First-principles data

Q: What does PBE give for tetragonal SrCaZr2O6 [P4/mmm, tetragonal]?
A: The unit cell volume (10 atoms) is 142.6 Å³.

Q: What does BEEF-vdW give for orthorhombic Au6LiAg [Cmmm, orthorhombic]?
A: The unit cell volume is 289.7 Å³ and the number of formula units Z is 2.

Q: What does r2SCAN give for triclinic CuMg4Ni2O8 [P-1, triclinic]?
A: The unit cell volume (15 atoms) is 144.6 Å³ and the volume per atom is 9.640 Å³.

Task: estimate the r²SCAN+rVV10 result for orthorhombic Ag2SO4.
Answer: unit cell volume (Z = 8) 749.3 Å³

Task: estimate the PBEsol+D3(BJ) result for AgBiF4 [P4/mmm].
Answer: unit cell volume (Z = 1) 89.16 Å³ and volume per atom 14.86 Å³

Task: estimate the r²SCAN+rVV10 result for Tl2CuRhBr6 [Fm-3m].
Answer: unit cell volume 1049 Å³ and number of formula units Z 4

Task: estimate the SevenNet-l3i5 (machine-learned potential) result for tetragonal Sb2TaOsO8 [I-4, tetragonal].
Answer: unit cell volume (24 atoms) 318.8 Å³

Q: What does PET-OMAD-S+D3(BJ) (machine-learned potential) give for trigonal MgHg2Zn3Te6 [P3m1, trigonal]?
A: The unit cell volume is 358.3 Å³ and the number of atoms in the cell is 12.